DFT results

r²SCAN gives Zr4Ta2Pd16Ga7 in P4/mmm, No. 123 a unit cell volume of 922.8 Å³, a number of atoms in the cell of 58 and a volume per atom of 15.91 Å³.
HSE06 gives linzhiite (FeSi2) a unit cell volume (3 atoms) of 36.02 Å³ and a volume per atom of 12.01 Å³.
r²SCAN predicts that Cd6SnS3Se4 in Cm, No. 8 has a unit cell volume of 627.4 Å³, a number of atoms in the cell of 28 and a volume per atom of 22.41 Å³.
r²SCAN predicts that Nb2AlGa in Fdd2 has a unit cell volume of 532.5 Å³ and a number of formula units Z of 8.
MACE-MPA-0 (machine-learned potential) predicts that CdZnS2 in I-42d, No. 122 has a unit cell volume (16 atoms) of 367.7 Å³.
r²SCAN predicts that HfTa2AlC4 in P-1 has a unit cell volume of 89.10 Å³ and a number of atoms in the cell of 8.
r²SCAN gives Rh2Sb in Pnma, No. 62 a unit cell volume of 193.3 Å³ and a number of atoms in the cell of 12.
r²SCAN+SOC gives paraelectric LiNbO3 a unit cell volume (hexagonal axes, Z = 6) of 318.6 Å³.
PBEsol+SOC gives CuPo in F-43m, No. 216 a unit cell volume of 218.7 Å³, a number of formula units Z of 4 and a volume per atom of 27.33 Å³.
r²SCAN gives SrMnSiO5 in C2/c, No. 15 a unit cell volume (32 atoms) of 367.4 Å³.
SevenNet-0 (machine-learned potential) predicts that M-type LuTaO4 has a unit cell volume of 288.2 Å³ and a number of formula units Z of 4.
r²SCAN gives K2TlBiI4Br2 in P1, No. 1 a unit cell volume of 449.3 Å³, a number of formula units Z of 1 and a volume per atom of 44.93 Å³.